DFT results

compound; symmetry; system; method; remark; result
Al5In2Sb6As; R3m, No. 160; under biaxial strain of -4.5% in the (0001) plane, other dimensions fixed; r2SCAN meta-GGA; -; average of the two in-plane principal stresses (tension taken as positive) -7.178 GPa
Zn6Zr2Y; P6/mmm, No. 191; -; r2SCAN meta-GGA; -; formation energy -0.36 eV per atom
SrPdIrO6; P-31c; -; r2SCAN + SOC; -; "m_L(Pd) with spins along the c direction 0.010 μ_B; orbital moment μ_L of Pd with magnetisation parallel to [1 −1 0] 0.010 μ_B"
Ag2NiLa6; P2_1/c, No. 14; -; r2SCAN meta-GGA; -; net magnetization 0.14 Bohr magnetons per atom
AlTa3S6; P63/mcm; -; r2SCAN meta-GGA; -; "mean Bader basin volume V_Bader of Al 4.6 Å3; mean Bader basin volume V_Bader of Ta 13.4 Å3; mean Bader basin volume V_Bader of S 21.5 Å3"
VGaF3; Pm-3m, No. 221; -; r2SCAN+U; -; spacing between the uppermost valence band and the next one of like spin 0.00 eV
In1.5Sc0.5Ge2O7; C2/m, No. 12; random alloy; r2SCAN meta-GGA; -; average volume per atom 12.8 Å³ per atom
Al2Cu2Ca; P4/nmm, No. 129; -; r2SCAN meta-GGA; -; "Drude plasma energy ħΩ_p 5.68 eV; rms band velocity at the Fermi level 7.06 ×10⁵ m/s; product of electrical resistivity ρ and carrier mean free path λ 11.5 ×10⁻¹⁶ Ω m²; minimum unscreened plasma frequency 4.56 eV; largest intraband plasma frequency 6.16 eV; product of resistivity and electron mean free path along the most favourable axis 9.46 ×10⁻¹⁶ Ω m²"
TiO(SO4) (titanium oxide sulfate); C2/c, No. 15; -; HSE06 hybrid DFT; -; "ε_∞ 3.60; refractive index n 1.90; n_max − n_min 0.259; electronic zero-frequency reflectivity R(0) 0.096; optical polarizability 9.32 Å³ per formula unit"
Cu(111) [Fm-3m]/Sr3GaN3(0001) [P6_3/m] stack; -; -; r2SCAN+rVV10; this method failed a lab check: work of separation; work of interfacial separation 1.35 J/m²
P-4m2 AlGaAs2(112) [zincblende (110)] on Pm-3m RbHgF3(110); -; -; r2SCAN+rVV10; -; "work of interfacial separation 1.66 J/m²; shortest interatomic distance across the interface 1.71 Å; interface dipole Δ 0.03 eV"
PtPdCo2; P-1, No. 2; -; DFT (PBEsol); -; average distance d_avg from Pd to the 13 nearest atoms 2.689 Å